Computed values

lead squarate (PbC4O4) (space group C2/m, #12)
functional: r²SCAN
electronic permittivity by r2SCAN: 3.91

BiCsS2 (space group R-3m, #166)
functional: r²SCAN
electronic permittivity by r2SCAN: 7.01

Li2TeI6 (space group P-31m, #162)
functional: r²SCAN
electronic permittivity by r2SCAN: 6.09

GaBeCuCl6 (space group Cc, #9)
functional: r²SCAN
electronic permittivity by r2SCAN: 2.35